Calculated properties

We ran r2SCAN on CeNi5B2 (space group Immm) and found that its volume-normalized absorption cross section of a small nanosphere in water (400–700 nm) is 13 μm²/μm³ and its volume-normalized absorption cross section of a small nanosphere in water (700–1350 nm) is 3.2 μm²/μm³. When a (110) slab of Cr3Ir (space group Pm-3n) (top layer Cr, then Cr and Ir and, on the other side, top layer Cr, then Ir) is calculated with r2SCAN, the mean surface excess energy per unit area is 2.44 J/m2 and the average isotropic surface stress (positive = tensile) is -1.2 N/m. We ran r2SCAN on Mg2RhAu (space group P4/mmm) and found that its plasma frequency is 5.4 eV, its Fermi-surface rms of the electron group velocity is 0.84 ×10⁶ m/s, its Allen–Dynes logarithmically averaged phonon energy is 12 meV, its Allen–Dynes root-mean-square phonon frequency ω2 is 19 meV, its λ⟨ω²⟩ is 55 meV² and its phonon energy at which the cumulative electron-phonon coupling λ(ω) reaches half its total is 9.6 meV. We ran r2SCAN on LiGdAu2 (space group P6_3/mmc) and found that its minimum lithium–gold bond distance d_min is 2.72 Å and its minimum gadolinium–gold bond distance d_min is 3.04 Å. We ran r2SCAN with HSE06 band edges on a crystalline MoTi/a-Al2O3 stack, with 7 interfacial O atoms per nm² (remark: a learned potential made the glass; doubtful) and found that its hole barrier height is 3.783 eV. When a missing Si atom (v(Si)) in Zn2Si2SbAs3 (space group C2) is calculated with r2SCAN with HSE06 band edges (remark: further charges may be stable), the emission FWHM at 300 K for hole capture in charge state -2 is 0.22 eV. When MgGa2S4 (space group R-3m) is calculated with r2SCAN+rVV10 (remark: without LO-TO splitting), the highest Γ-point phonon frequency is 470 cm^-1. When C2H14Mn2N2O10P2 (space group P1) is calculated with r2SCAN+U+rVV10, the average Bader volume per N atom is 13.3 Å^3, the average Bader volume per H atom is 3.2 Å^3, the average Bader volume per Mn atom is 10.2 Å^3, the average Bader volume per C atom is 7.5 Å^3, the average Bader volume per P atom is 2.8 Å^3 and the average Bader volume per O atom is 15.7 Å^3. We ran r2SCAN with spin–orbit coupling on holes in AuF (space group P21/m) (remark: The undoped crystal's own electrons and holes change the coefficient by 10 μV/K or more up to 10²⁰ per cm³ at 300 K, up to 10²⁰ at 600 K and up to 10²⁰ at 900 K, and the second set's often at heavier doping and lower temperature too. Those values hang on the overlap, and on giving electrons and holes the same relaxation time. r2SCAN can close a real gap. HSE06 gives these bands a gap of 0.23 eV) and found that its Seebeck coefficient S at T = 300 K and doping concentration 1e+18 cm⁻³ is 11 μV/K, its Seebeck coefficient S at T = 300 K and doping concentration 1e+19 cm⁻³ is 14 μV/K, its Seebeck coefficient S at T = 300 K and doping concentration 1e+20 cm⁻³ is 38 μV/K and its Seebeck coefficient S at T = 300 K and doping concentration 1e+21 cm⁻³ is 12 μV/K. When a cubic SiGe(110)/tetragonal BaTiO3(110) junction is calculated with r2SCAN+rVV10 with HSE06 band edges, the barrier height for holes going from SiGe to BaTiO3 is 3.24 eV and the barrier height for electrons going from BaTiO3 to SiGe is 0.960 eV. We ran r2SCAN on ScVAu4 (space group P4/mmm) and found that its net spin moment is 0.00 μB/atom. We ran r2SCAN+U on MnSO4 (space group Pmn2_1) (remark: without LO-TO splitting) and found that its highest Γ-point phonon frequency is 1181 cm^-1. We ran r2SCAN on Mg2ZnSe2S (space group Cmc2_1) (remark: signs depend on the cell's orientation) and found that its second-harmonic generation coefficient d33 is -4.31 pm/V, its second-harmonic generation coefficient d32 is 2.25 pm/V and its second-harmonic generation coefficient d31 is 2.13 pm/V. We ran r2SCAN on Ni2GaSi (space group P4/mmm) and found that its unscreened free-carrier plasma energy ħω_p is 6.20 eV, its smallest eigenvalue of the unscreened plasma frequency tensor is 5.15 eV, its ħω of the lowest plasmon is 19.22 eV, its −ε1/ε2 at 633 nm is 0.12, its αs (opaque sample) is 40 % and its VLT (10 nm film) is 26 %. We ran ensemble Monte Carlo (on r2SCAN's valleys corrected by HSE06, with an input set by hand) on CsSi3As3 (space group Pmn2_1) (bands: hse06, direction: fastest, kelvin: 300, field: 100, length: 50, alpha: 0.89) (remark: with an input chosen by hand, with couplings borrowed from higher states) and found that its peak drift velocity vp of electrons is 1.13 10⁷ cm/s, its field E at which electron vd reaches 90% of v_max is 39 kV/cm, its average electron velocity over the first 50 nm at 100 kV/cm is 1.55 10⁷ cm/s and its MC-simulated electron mobility μn along the applied field is 430 cm2/V·s. When a (0001) slab of Ag3O (space group P-31m) (top layer half a plane of O, then 3 Ag) is calculated with r2SCAN, the surface relaxation Δz of the outer O atoms (relative to the slab center, outward positive) is -0.29 Å. We ran r2SCAN+U on Fr2LiCeBr6 (space group Fm-3m) and found that its Bader partial charge averaged over Fr sites is 0.88 e, its Bader partial charge averaged over Li sites is 0.92 e, its Bader partial charge averaged over Ce sites is 1.97 e and its Bader partial charge averaged over Br sites is -0.77 e. We ran r2SCAN+rVV10 on Sn4AsSeS2 (space group P2/m) and found that its interband contribution to ε2 at 3 eV is 20 and its interband contribution to ε2 at 5 eV is 5.1. We ran AM05 on NiAu2CuSn2 (space group Immm) (uniaxially strained by +2.25% along [001]) and found that its N(E) within ~0.2 eV of EF is 0.431 states/eV per atom. We ran HSE06 with spin–orbit coupling on In0.3125Al0.6875N/In0.375Ga0.625N on In0.1875Ga0.8125N(0001) and found that its barrier height for electrons going from In0.3125Al0.6875N to In0.375Ga0.625N is -0.759 eV, its calculated band gap Eg of In0.3125Al0.6875N is 2.959 eV and its calculated band gap Eg of In0.375Ga0.625N is 1.885 eV. When MoO3 on HfNBr is calculated with r2SCAN+rVV10 (remark: unreliable, as it has next to no gap), the interlayer binding energy is 9.76 meV Å⁻² and the d_int is 3.05 Å. We ran r2SCAN+DMFT at 600 K on CuB2O4 (space group P-1) and found that its DMFT magnetic-ion character of the band-edge states (lesser of the two edge values, 0 if there is no gap or a broad band defines it) is 47 %. When a Sr interstitial (Sr(i)) in Sr3Sc2O6 (space group I4/mmm) is calculated with r2SCAN with HSE06 band edges (remark: further charges may be stable), the number of unpaired electrons (q = +2) is 0.00 and the number of unpaired electrons (q = +1) is 1. When Rb4TlBr6 (space group P4/mnc) is calculated with r2SCAN+rVV10, the DOS at the Fermi level (SOC included) is 0.14 per eV per atom. When Ta3Nb4Mo (space group P4/mmm) is calculated with r2SCAN, the color coordinate L* is 78, the CIELAB a* is 1, the colour coordinate b* is -1 and the chroma (C*ab) is 1. When LiGd3SiS7 (space group P6_3) is calculated with HSE06, the calculated smallest direct band-gap energy Eg,dir is 3.00 eV. We ran r2SCAN+U on CrVO4-type FePO4 and found that its energy above the convex hull is 0.0 meV per atom and its calculated density is 3.85 g/cm3. As measured, FePO4 (Cmcm) has a density of 3.86 g/cm³ (ε, average of three determinations, metastable high-pressure phase, crystal structure). When Li2MnBr5 (space group Cm) is calculated with HSE06, the calculated smallest direct band-gap energy Eg,dir is 1.68 eV. When zinc-blende CdTe (space group F-43m) is calculated with r2SCAN, the CBM effective mass is 0.09 m₀. When it is measured, the electron mass is 0.096 m_e (298 K, density-of-states). We ran r2SCAN+rVV10 on C14H8S4 (space group Cc) and found that its energy above the convex hull is 199 meV per atom, its E_coh per atom is 5.24 eV per atom and its calculated density is 1.65 g/cm3. We ran r2SCAN+rVV10 on Fm-3m Al(100) on P42/mnm TaO2(110), fit 3 and found that its work of separation is 1.72 J/m2, its shortest film–substrate distance is 1.78 Å and its work function difference (Al minus TaO2) is 0.248 eV. We ran HSE06 on In7P2As3Sb2 (space group R3m) (-2.25% uniaxial strain along [1-100]) and found that its V/N is 29.1 Å³ per atom.